Calculated properties

| formula | space group | system | functional | remark | result |
|---|---|---|---|---|---|
| In$_{15.3}$Sn$_{13.4}$Al$_{8.6}$O$_{62.7}$ glass | - | - | r2SCAN+rVV10 | a learned potential made the glass | isochoric specific heat capacity from harmonic phonons at 100 K 0.166 J/g·K; isochoric specific heat capacity from harmonic phonons at 150 K 0.250 J/g·K; isochoric specific heat capacity from harmonic phonons at 200 K 0.317 J/g·K; isochoric specific heat capacity from harmonic phonons at 250 K 0.368 J/g·K; isochoric specific heat capacity from harmonic phonons at room temperature 0.406 J/g·K; isochoric specific heat capacity from harmonic phonons at 400 K 0.455 J/g·K |
| americium(II) iodide (AmI$_2$) | P2$_1$/c | - | r2SCAN+rVV10 | - | average on-site force constant of Am 60 N/m; average on-site force constant of I 49 N/m |
| IrSbTe(210) slab | P2$_1$3 | - | DFT-r2SCAN | - | E$_{surf}$ 1.3 J/m2 |
| SrHf$_4$N$_6$ | Cmcm | - | r2SCAN shifted to the HSE06 gap | - | calculated onset energy in excess of the band gap E$_g$ 0.13 eV; photon energy at which the direct absorption coefficient reaches 10 μm⁻¹ 2.61 eV; α$_{dir}$(589 nm) 3.7 per μm; η$_{max}$ of an ideal 0.5 μm thick solar cell (direct transitions only) 27.3 % |
| Sc6O | P-31m | - | DFT-r2SCAN | - | minimum Sc–O interatomic distance 2.25 angstrom |
| MnIr$_2$Ni$_6$(001) slab | P-1 | 21.6 Å film | vdW-DF-C09 | not the ground state; doubtful: it includes the strain energy of another functional's geometry | E$_{surf}$ 3.2 J/m2 |
| Sr$_3$Al$_2$MoO$_9$ | P-3m1 | electrons | HSE06 + SOC | - | maximum power factor divided by relaxation time at room temperature 32 ×10¹⁰ W/(m K² s); maximum power factor divided by relaxation time at 600 K 53 ×10¹⁰ W/(m K² s); maximum power factor divided by relaxation time at 900 K 60 ×10¹⁰ W/(m K² s) |
| ScHf$_2$Ni$_9$ | R-3m | - | DFT-r2SCAN | - | principal component of the electric field gradient at the scandium site 2.87 ×10²¹ V/m²; EFG asymmetry parameter η at the Sc site 0.00; magnitude of the Sc quadrupole coupling constant 15.3 MHz; highest Sc NQR frequency 3.27 MHz; principal component of the electric field gradient at the hafnium site 5.69 ×10²¹ V/m²; EFG asymmetry parameter η at the Hf site 0.00 |
| YCo$_2$Sb$_2$ | P4/nmm | - | DFT-r2SCAN | - | Y 4d PDOS at E$_F$ (states/eV/Y atom) 0.57; Co 3d PDOS at E$_F$ (states/eV/Co atom) 0.67; Sb 5s PDOS at E$_F$ (states/eV/Sb atom) 0.023; Sb 5p PDOS at E$_F$ (states/eV/Sb atom) 0.22 |
| Nb$_5$Te$_4$(110) slab | I4/m | 14.5 Å film | DFT-HSE06 | - | electronic density of states near the Fermi level (within about 0.2 eV) 0.373 states/eV per atom |
| Sc$_6$AlAs$_2$Se$_3$ | C2/m | - | DFT-r2SCAN | - | number of electrons in occupied 4p states per As atom 4.1; occupied As 4p band center relative to the Fermi level -3.35 eV; number of electrons in occupied 4p states per Se atom 4.8; occupied Se 4p band center relative to the Fermi level -4.73 eV |
| monolayer WSe2 on RuAl(110) | - | - | r2SCAN+rVV10 | - | unrelaxed interfacial cleavage energy 1.16 J/m2; vertical separation d$_z$ at the interface 2.57 angstrom; contact work function 4.85 eV; vacuum-level shift ΔE$_{vac}$ upon sheet adsorption -0.545 eV |
| Cd$_2$HgMgTe$_4$ | Pmm2 | - | DFT-PBEsol | - | lowest Γ-point phonon frequency excluding acoustic modes (imaginary reported as negative) 24.84 cm^-1 |
| Ho3CuSiSe7 | P63 | - | DFT-r2SCAN | - | avg. Bader charge (Ho) 1.91 e; avg. Bader charge (Cu) 0.27 e; avg. Bader charge (Si) 2.23 e; avg. Bader charge (Se) -1.18 e |
| AuCrSnSe$_3$ | Cmcm | - | DFT-r2SCAN | - | Au 5d PDOS at E$_F$ (states/eV/Au atom) 0.14; Cr 3d PDOS at E$_F$ (states/eV/Cr atom) 0.37; Sn 5s PDOS at E$_F$ (states/eV/Sn atom) 0.13; Sn 5p PDOS at E$_F$ (states/eV/Sn atom) 0.085; Se 4p PDOS at E$_F$ (states/eV/Se atom) 0.18 |
| BaIn$_3$Sn | Imm2 | - | DFT-r2SCAN | - | avg. Bader charge (Ba) 1.31 e; avg. Bader charge (In) -0.23 e; avg. Bader charge (Sn) -0.61 e |
| Sr3Zn2Ga3 | Cmcm | - | DFT-r2SCAN | - | absorption cross section per unit volume of a small sphere in water from 400 to 700 nm 20 μm²/μm³; absorption cross section per unit volume of a small sphere in water from 700 to 1350 nm 6.4 μm²/μm³ |
| KAsBr3 | C2/m | - | DFT-HSE06 | - | calculated min. direct gap 3.33 eV; calculated electronic band gap E$_g$ with SOC included 3.28 eV |
| CsCrP$_2$O$_7$ | P2$_1$/c | - | r2SCAN+U | - | mean atomic volume 14 Å³ per atom |
| Ca$_4$SnAs$_4$ | P2$_1$ | - | DFT-r2SCAN | - | calculated band-gap energy 1.0 eV |
| BaSr$_3$Pd | Pc | - | r2SCAN+rVV10 | - | principal component of the electric field gradient at the barium site -3.41 ×10²¹ V/m²; EFG asymmetry parameter η at the Ba site 0.65; magnitude of the Ba quadrupole coupling constant 19.5 MHz; highest Ba NQR frequency 10.4 MHz; principal component of the electric field gradient at the palladium site 2.58 ×10²¹ V/m²; EFG asymmetry parameter η at the Pd site 0.34 |
| NiCuAs2 | P-3m1 | - | DFT-r2SCAN | - | unscreened Drude plasma energy 6.03 eV; smallest eigenvalue of the unscreened plasma frequency tensor 5.01 eV; lowest volume plasmon energy E$_p$ 18.87 eV; −ε$_1$/ε$_2$ at 633 nm 0.78; solar absorptance of an opaque sample 31 %; visible light transmission (VLT) through a 10 nm film 22 % |
| In2TaO5 | P-1 | - | DFT-r2SCAN | - | density 7.35 g cm⁻³; ΔE vs. competing phases 61 meV per atom; cohesion energy 5.67 eV atom⁻¹ |
| Zn$_2$CoTa$_2$O$_8$ | C2/c | - | r2SCAN+U shifted to the HSE06 gap | - | refractive index in the long-wavelength limit 2.09; high-frequency dielectric constant ε$_∞$ 4.36; index of refraction at 589 nm 2.14; birefringence in the long-wavelength limit 0.034; Δn(589 nm) 0.035; Abbe's number 32 |